First-principles data

formula & space group & system & measured & theory & remark & result \\
\hline
CrNaP$_{2}$Se$_{6}$ & C2 & - & - & HSE06 & - & computed energy band gap 1.9 eV \\
Cd$_{2}$HgS$_{3}$ & Cc & native S interstitial (S$_{\mathrm{i}}$), under the most favorable growth conditions for the defect & - & r2SCAN+rVV10 with HSE06 band edges & - & formation energy at the VBM for charge state +4 1.06 eV; formation energy at the VBM for charge state +3 0.67 eV; formation energy at the VBM for charge state +2 0.55 eV; formation energy at the VBM for charge state +1 0.87 eV; formation energy at the VBM for charge state 0 1.47 eV \\
Nb$_{2}$O$_{3}$F$_{3}$ & R$\bar{3}$m & - & - & r²SCAN & - & V/N 16 Å³ per atom \\
ramsdellite MnO$_{2}$ & - & - & formation enthalpy -520.1 kJ/mol (orthorhombic, 298 K) & r²SCAN & - & E$_{form}$ -2.0 eV per atom \\
hexagonal TaB$_{2}$(0001)/ζ-Fe2N-type W$_{2}$C(010) stack & - & - & - & r2SCAN+rVV10 & - & work of separation 5.68 J m⁻²; d$_{min}$ (film–substrate) 2.16 Å; work function difference (TaB$_{2}$ minus W$_{2}$C) 0.17 eV \\
Cs$_{2}$PoBr$_{4}$Cl$_{2}$ & I4/mmm & - & - & r2SCAN + spin-orbit coupling & - & spin splitting of the valence band 0.00 meV; spin-splitting parameter α of the valence band 0.00 eV Å; energy separation of the spin-split conduction bands 0.00 meV; CB spin-splitting coefficient α 0.00 eV Å \\
Ga$_{2}$BaSi$_{2}$O$_{8}$ & C2/c & - & - & r²SCAN & - & stiffness matrix element C$_{44}$ 28.1 GPa; stiffness matrix element C$_{55}$ 38.3 GPa; stiffness matrix element C$_{66}$ 23.6 GPa; stiffness matrix element C$_{15}$ 12.6 GPa; stiffness matrix element C$_{25}$ -15.7 GPa; stiffness matrix element C$_{35}$ 1.1 GPa \\
4H-SiC & - & Cr interstitial migration, +1 charge state, unpaired electrons: 1 & - & CCSD(T) embedded in RPA+ & If the spin changes on the way, to 3 unpaired electrons, the barrier in r2SCAN could be as low as 3.01 eV; If the spin changes on the way, to 3 unpaired electrons, the barrier in HSE06 could be as low as 3.01 eV; If the spin changes on the way, to 5 unpaired electrons, the barrier in r2SCAN in the smaller cell could be as low as 3.12 eV; this method missed its lab check & diffusion barrier in the (0 0 1) plane 3.54 eV \\
Ga$_{2}$Ag$_{2}$SeS$_{3}$ & C2 & N substitutional on S (N$_{\mathrm{S}}$), 2b (0 0.27 0.5), allowed μ$_{i}$ giving the lowest defect E$_{form}$ & - & r2SCAN with HSE06 band edges & further charges may be stable & formation energy at the VBM for charge state -1 3.42 eV \\
Ni$_{4}$ScGe$_{2}$ & P4$_{2}$/mnm & - & - & r²SCAN & - & V/N 13 Å³ per atom \\
Y$_{5}$Si$_{4}$(0 1 0) surface & P2$_{1}$/c & outermost layer 3 Y, subsurface Y & - & r²SCAN & - & electron work function 2.8 eV \\
Zn$_{12}$Au$_{7}$Ba$_{2}$ & P$\bar{6}$ & - & - & r²SCAN & - & per-atom electron population of the occupied Ba(5p) states 6.0; centre of gravity of the occupied Ba 5p states with respect to the Fermi energy -13.62 eV; per-atom electron population of the occupied Au(5d) states 9.8; centre of gravity of the occupied Au 5d states with respect to the Fermi energy -5.03 eV; per-atom electron population of the occupied Zn(3d) states 10; centre of gravity of the occupied Zn 3d states with respect to the Fermi energy -7.60 eV \\
C$_{10}$H$_{12}$N$_{4}$O & P2/c & - & - & r2SCAN+rVV10 shifted to the HSE06 gap & - & zero-frequency electronic refractive index 2.02; ε$_{inf}$ 4.07; refractive index at a wavelength of 589 nm 2.33; optical anisotropy Δn in the long-wavelength limit 0.882; birefringence at 589 nm 1.398; direct absorption onset at α = 1 μm⁻¹ 2.47 eV \\
PaYN$_{2}$Te & I4mm & - & - & r2SCAN shifted to the HSE06 gap & - & computed energy difference ΔE (absorption onset minus band gap) 0.29 eV; direct absorption onset at α = 10 μm⁻¹ 2.50 eV; direct-transition absorption coefficient α(589 nm) 0.00 per μm; ideal solar cell efficiency for a 0.5 μm thick absorber with direct absorption only 15.5 % \\
GdCsSeS & P2/m & (1+1) SL & - & PBEsol & doubtful & effective mass of electrons 0.43 m₀ \\
Ni$_{6}$FeMn & P4/mmm & Co substitutional on Ni (Co$_{\mathrm{Ni}}$) (next to 2 Fe, 2 Mn and 8 Ni), 1/24 substitution & - & PBEsol & - & ΔE$_{sub}$ 0.2 eV \\
P4/mmm TiAlN2(001) [rock salt (100)] on Pnnm InS(100) & - & - & - & r2SCAN+rVV10 & - & d$_{min}$ (film–substrate) 2.36 Å; interfacial dipole shift -4.25 eV \\
GeHfO$_{3}$ & R3m & - & - & HSE06 & - & computed energy band gap 4.7 eV \\
LiCaSb & P4/nmm & - & - & PBEsol & - & lowest zone-centre optic mode frequency (negative when imaginary) 78.52 cm^-1 \\
PtPd$_{6}$Mo$_{2}$ & C2/m & - & - & r²SCAN & - & Mo 4d contribution to N(E$_{F}$) in states per eV per Mo atom 1.60; Pd 4d contribution to N(E$_{F}$) in states per eV per Pd atom 0.56; Pt 5d contribution to N(E$_{F}$) in states per eV per Pt atom 0.61 \\
NiCoTa$_{2}$B$_{2}$ & Pmc2$_{1}$ & - & - & PBEsol & - & shear modulus 179 GPa; tensile modulus 447 GPa \\
Ir$_{2}$BaSb$_{2}$ & I4/mmm & - & - & LDA & - & D(E) averaged from about 0.2 eV below to about 0.2 eV above E$_{F}$ 0.516 states/eV per atom \\
GdThPd2 & Amm2 & - & - & r²SCAN & - & magnitude of the Th quadrupole coupling constant 703 MHz; highest Th NQR frequency 197 MHz \\
LiC$_{5}$H$_{3}$O$_{4}$N$_{2}$·H$_{2}$O & P1 & - & - & r2SCAN and r2SCAN+rVV10 & signs depend on the cell's orientation & r$_{11}$ -0.18 pm/V; r$_{62}$ -0.16 pm/V; r$_{43}$ -0.11 pm/V; r$_{12}$ -0.10 pm/V; r$_{53}$ 0.10 pm/V; r$_{32}$ 0.06 pm/V \\